Q: What does r2SCAN give for Sb3 Se1 Y4 (Pmm2, no. 25)?
A: The volume of the conventional unit cell (8 atoms) is 234.9 Å³ and the volume per atom is 29.36 Å³.

Q: What does r2SCAN+U give for Au1 F6 Ni1 (P-1, no. 2)?
A: The volume of the conventional unit cell is 100.2 Å³ and the number of atoms in the cell is 8.

Task: estimate the r2SCAN result for rock-salt VO (Fm-3m) (remark: not the ground state; doubtful).
Answer: volume of the conventional unit cell 83.42 Å³, number of atoms in the cell 8 and volume per atom 10.43 Å³

Q: What does r2SCAN+D3(BJ) give for Be2 Hg1 Te4 Zn1 (P3m1, no. 156)?
A: The volume of the conventional unit cell (8 atoms) is 212.3 Å³.

Task: estimate the SevenNet-l3i5+D3(BJ) (machine-learned potential) result for Al1 N1 O4 (I-4, no. 82).
Answer: volume of the conventional unit cell 133.5 Å³ and number of formula units Z 2

Task: estimate the r2SCAN result for In1 Rh1 Sn1 (F-43m, no. 216).
Answer: volume of the conventional unit cell (Z = 4) 252.1 Å³ and volume per atom 21.01 Å³

Task: estimate the r2SCAN result for Al1 Cd6 Sn1 Zr10 (P-31m, no. 162).
Answer: volume of the conventional unit cell (18 atoms) 393.0 Å³

Task: estimate the HSE06 result for As1 Ga4 In2 N2 Sb3 (P1, no. 1).
Answer: volume of the conventional unit cell 270.1 Å³ and number of formula units Z 1

Q: What does PBEsol give for In2GaAs2Sb (P-3m1)?
A: The volume of the conventional unit cell is 136.8 Å³ and the number of atoms in the cell is 6.

Q: What does r2SCAN give for Al2 Ru1 W1 (I4/mmm, no. 139)?
A: The volume of the conventional unit cell is 116.5 Å³ and the number of formula units Z is 2.

Task: estimate the PBEsol result for nordenskiöldine (CaB2SnO6).
Answer: volume of the conventional unit cell (hexagonal axes, 30 atoms) 330.8 Å³ and volume per atom 11.03 Å³

Q: What does r2SCAN give for Bi1 F7 Pb2 (Imm2, no. 44)?
A: The volume of the conventional unit cell is 304.4 Å³ and the number of atoms in the cell is 20.

Q: What does HSE06+D3(BJ) give for Au1 Cl1 S1 (P-1, no. 2)?
A: The volume of the conventional unit cell (6 atoms) is 138.8 Å³.

Task: estimate the PBEsol result for cubic SrMoO3 (Pm-3m, no. 221).
Answer: volume of the conventional unit cell 61.59 Å³, number of atoms in the cell 5 and volume per atom 12.32 Å³

Q: What does r2SCAN+rVV10 give for As2Te3 (P-3m1)?
A: The volume of the conventional unit cell is 142.9 Å³ and the number of formula units Z is 1.

Task: estimate the r2SCAN result for CaYSeS (R3m).
Answer: volume of the conventional unit cell (hexagonal axes) 279.1 Å³ and number of atoms in the cell 12

Task: estimate the SevenNet-0 (machine-learned potential) result for Cd8Zn2SeS7Te2 (C2).
Answer: volume of the conventional unit cell 1081 Å³ and number of formula units Z 2

Q: What does PET-OMAD-S+D3(BJ) (machine-learned potential) give for Br1 In2 P1 (R3m, no. 160)?
A: The volume of the conventional unit cell (hexagonal axes) is 358.4 Å³, the number of formula units Z is 3 and the volume per atom is 29.87 Å³.

Q: What does PBE give for Al3 Cu1 In2 O8 (Cm, no. 8)?
A: The volume of the conventional unit cell is 319.5 Å³ and the number of formula units Z is 2.

Task: estimate the PBE result for C1 N4 Ta2 V3 (P3m1, no. 156).
Answer: volume of the conventional unit cell (10 atoms) 97.37 Å³ and volume per atom 9.737 Å³

Q: What does r2SCAN give for Br2 Fe1 (P-3m1, no. 164)?
A: The volume of the conventional unit cell is 79.44 Å³ and the number of atoms in the cell is 3.

Q: What does PBE give for Bi1 Nb1 O6 Pb2 (Amm2, no. 38)?
A: The volume of the conventional unit cell (Z = 2) is 362.2 Å³.

Task: estimate the PBEsol result for Nb3 Sc1 Zr2 (P-62m, no. 189).
Answer: volume of the conventional unit cell 119.2 Å³, number of formula units Z 1 and volume per atom 19.86 Å³

Task: estimate the PBEsol result for Pt4Si7 (Fd-3m).
Answer: volume of the conventional unit cell (Z = 8) 1469 Å³ and volume per atom 16.69 Å³